CaZnBi in C2/m
functional: r2SCAN+rVV10
imaginary part of the dielectric constant due to interband transitions at 3 eV: 22
imaginary part of the dielectric constant due to interband transitions at 5 eV: 5.6